Computed values

crystal, symmetry, theory, remark, magnetic moment per formula unit [μB]
Nb4P2S21, C2, r2SCAN+rVV10, -, 0.00
KCaB3O3F6, P-6c2, r2SCAN0, -, 0.00
Hf2VFeAl2 intermetallic, Amm2, r²SCAN, -, 1.59
Fe6GeSb3, R3m, r²SCAN, -, 15.04
LaPrNi8Ru2 intermetallic, C222, r²SCAN, 4f moments left out, 6.13
Fe10SnSi (iron tin silicide), C2/m, PBEsol, another spin order may be lower, 19.76
KNiVF5 (potassium nickel vanadium fluoride), C2/m, r2SCAN+rVV10, -, 0.00
Cr2FeZnN (chromium iron zinc nitride), P4/mmm, r²SCAN, -, 0.00
Ni4Pd intermetallic, Immm, HSEsol, -, 3.67
La4CoIn intermetallic, F-43m, r2SCAN+rVV10, the magnetic order is undecided, 0.02
TlBa2BiTi4O12, Amm2, r²SCAN, -, 0.00
NaBa2VO5 (sodium barium vanadium oxide), P21/m, r²SCAN, -, 0.00
TbTlSe2, R-3m, v2-sregTM, other calculations of this phase find no net moment, 5.96
Cs2Sn2Te5 (cesium tin telluride), C2/c, r2SCAN+rVV10, -, 0.00
CrMn3Te4 (chromium manganese telluride), C2/m, r²SCAN, another spin order may be lower, 1.00
NaSb (sodium antimonide), P21/c, r2SCAN+rVV10, -, 0.00